Simulation summary

At the r2SCAN level, the hafnium iridium silicide Hf$_{2}$IrSi$_{2}$ (space group Immm) shows a Fermi-level DOS including spin-orbit effects of 0.50 per eV per atom and an E$_{coh}$ (SOC) of 6.54 eV atom⁻¹. According to r2SCAN, VCoSb (space group F-43m) has a hyperbolic bandwidth of 0.00 eV, a chroma in the L*a*b* color space of 4, a CIELAB lightness of 74.6, a redness (a*) of 1, a b* value of -4 and a minimum plasma energy over polarizations of 1.87 eV. According to r2SCAN, the magnesium gold indium sulfide Mg$_{2}$AuInS$_{4}$ (space group I$\bar{4}$2m) has an electron eff. mass (ab plane) of 0.21 mₑ and a c-axis electron effective mass of 0.24 mₑ. At the r2SCAN level, the potassium sodium rhodium hydride KNa$_{2}$RhH$_{6}$ (space group P$\bar{3}$m1) shows an average electron effective mass of 0.66 mₑ. At the r2SCAN level, Gd3FeGaS7 (space group P63) shows a principal EFG component V$_{zz}$ at the Ga site of -0.36 ×10²¹ V/m², a η$_{Q}$(Ga) of 0.08, an absolute value of eQV_zz/h at the gallium nucleus of 1.48 MHz and a position of the highest-frequency peak in the gallium NQR spectrum of 0.740 MHz. At the r2SCAN+SOC level, K$_{2}$SiP$_{2}$ (space group Ibam) shows a σ$_{aa}$/τ at zero doping and T = 900 K of 0.00044 ×10¹⁸ per Ω m s, an undoped electrical conductivity over relaxation time along the b axis at 900 K of 0.00027 ×10¹⁸ per Ω m s and a c-axis electrical conductivity per relaxation time σ/τ of the undoped material at 900 K of 0.0017 ×10¹⁸ per Ω m s. At the r2SCAN level, intermetallic CsSn (space group P$\bar{4}$3n) shows a F$_{vib}$(50 K) of 9 meV per atom, a F$_{vib}$(100 K) of -4 meV per atom, a F$_{vib}$(200 K) of -46 meV per atom, a F$_{vib}$(298 K) of -100 meV per atom, a F$_{vib}$(600 K) of -310 meV per atom and a F$_{vib}$(1000 K) of -649 meV per atom. According to r2SCAN, CeCu2NpO2S2 (space group P4mm) has an opposite-spin valence band edge below the VBM of 1.34 eV and an energy separation between the spin-up and spin-down conduction band minima of 0.40 eV. At the r2SCAN+U level, Cs2UBr2Cl4 (space group I4/mmm) shows a hull distance of 3 meV per atom and a mass density of 4.10 g cm⁻³. According to r2SCAN, Na$_{3}$Li$_{2}$SbO$_{5}$ (space group C2/m) has a net magnetic moment μ of 0.00 μB per atom. According to r2SCAN, intermetallic YZr$_{2}$Cu$_{6}$ (space group P6/mmm) has a DOS at E$_{F}$ of 0.66 per eV per atom. At the r2SCAN level, intermetallic Co$_{3}$ZnAl$_{2}$ (space group P4/mmm) shows a D(E) averaged from about 0.2 eV below to about 0.2 eV above E$_{F}$ of 0.308 states/eV per atom. According to MS-B86bl, Cu3Al (space group P63/mmc) has a calculated VBM–CBM gap of 0.00 eV. According to r2SCAN+U, the barium vanadium oxide Ba$_{3}$VO$_{5}$ (space group P4/ncc) has a G of 32 GPa and an elastic modulus of 82 GPa. At the r2SCAN level, intermetallic Mg$_{2}$Pt$_{4}$Ga$_{3}$ (space group Cmce) shows a DOS at E$_{F}$ of 0.31 per eV per atom. According to r2SCAN+rVV10 shifted to the HSE06 gap, C$_{13}$H$_{9}$N$_{3}$O (space group Cc) has a long-wavelength refractive index of 2.11, an optical dielectric constant of 4.46, a real part of the complex refractive index at 589 nm of 2.68, a double refraction at long wavelengths of 1.249, a birefringence Δn at 589 nm of 2.353 and an optical absorption edge at 1 μm⁻¹ (direct transitions only) of 2.36 eV. At the r2SCAN shifted to the HSE06 gap+SOC level, Cs$_{3}$Pb$_{2}$I$_{3}$Br$_{4}$ (space group Immm) shows a calculated E$_{onset}$ − E$_{g}$ of 0.00 eV, an optical absorption edge at 10 μm⁻¹ (direct transitions only) of 2.50 eV, a direct optical absorption coefficient α at λ = 589 nm of 5.2 per μm and a η$_{max}$ of an ideal 0.5 μm thick solar cell (direct transitions only) of 30.3 %. According to r2SCAN+rVV10, C$_{12}$H$_{14}$Cl$_{2}$O$_{5}$S (space group P$\bar{1}$) has an average partial charge on carbon by Bader partitioning of 0.20 e, an average partial charge on hydrogen by Bader partitioning of 0.21 e, an average partial charge on oxygen by Bader partitioning of -1.24 e, an average partial charge on sulfur by Bader partitioning of 1.25 e and an average partial charge on chlorine by Bader partitioning of -0.25 e. At the r2SCAN+rVV10 with HSE06 band edges level, a rubidium antisite on the platinum site in rubidium hexachloroplatinate (Rb2PtCl6) (space group Fm-3m) shows a transition level ε(+2/+1) measured from the VBM of 0.41 eV, a transition level ε(+2/+1) measured down from the CBM of 2.75 eV, a transition level ε(−2/−3) measured from the VBM of 2.63 eV and a transition level ε(−2/−3) measured down from the CBM of 0.52 eV. According to r2SCAN+rVV10, ScHfIrPtSb$_{2}$ (space group P3m1) has a B$_{0}$ of 149 GPa. According to HSE06, substitutional O on the As site (O$_{\mathrm{As}}$) in aluminum arsenide AlAs (remark: shallow levels aren't counted) has a highest stable charge state of 1 e and a most negative thermodynamically stable charge state of -1 e. According to r2SCAN+rVV10, the cesium cadmium arsenide CsCd$_{4}$As$_{3}$ (space group P4/mmm) has a B$_{0}$ of 33 GPa. According to r2SCAN, NiScON (space group P4/mmm) (at 300 K) has a lattice heat conductivity of 23 W/mK, a k$_{L}$ (no isotope scattering) of 23 W/mK, a κ$_{ph}$ with boundary scattering for 100 nm grains of 9.8 W/mK, a phononic thermal diffusivity of 7.0 mm²/s, a volumetric heat capacity at constant volume of 3.21 MJ/(m³ K) and an anharmonic phonon linewidth as a percentage of phonon frequency (weighted by heat capacity) of 3.4. According to r2SCAN+rVV10, the yttrium carbide Y$_{2}$C (space group P$\bar{3}$m1) has a real part of the dielectric function at 633 nm of 3.8 and an Im(ε) at 633 nm of 6.6.